Calculated properties

| Crystal | Space group | Theory | Result |
|---|---|---|---|
| La2Al3Si2 | C2/m | r2SCAN meta-GGA | E above hull 143 meV atom⁻¹; cohesive energy per atom 4.49 eV/atom; density of states at the Fermi energy 0.41 per eV per atom; bare Sommerfeld coefficient 6.72 mJ/(mol K²); density 4.55 g/cm³ |
| Ni2LiBr6 | C2/m, #12 | r2SCAN+U+rVV10 | E above hull 81 meV atom⁻¹; density of states at the Fermi energy 0.60 per eV per atom; bare Sommerfeld coefficient 12.60 mJ/(mol K²); density 4.77 g/cm³ |